Formula	Symmetry	Functional	Result
NaMo₂O₄	P2/m, no. 10	r2SCAN+U	net magnetization 0.0 μ_B/atom
Cu2PdH2	I4/mmm	r2SCAN	V/N 9 Å^3/atom
SbTe2	P-3m1	PBEsol	V/N 31 Å^3/atom
BaAl2HfO6	R32	RPBE	computed energy band gap 3.4 eV
LaNi₂P₂	I4/mmm, no. 139	r2SCAN	mass per unit volume 6.59 g/cm^3; decomposition energy ΔE_d (compound minus competing phases) 14 meV atom⁻¹; atomization energy per atom 5.06 eV per atom; N(E_F) 0.61 per eV per atom
CsCoO₂	I4₁22, no. 98	r2SCAN+U	computed energy band gap 1.6 eV
AlB2-type ZrB2	P6/mmm	r2SCAN	c-axis resistivity–mean free path product 24.00 10⁻¹⁶ Ω m²
RaBaPo₂	R3̄m, no. 166	r2SCAN, at 300 K with vibrations	mean atomic volume at T = 300 K (r²SCAN, lattice vibrations included) 49.38 Å^3/atom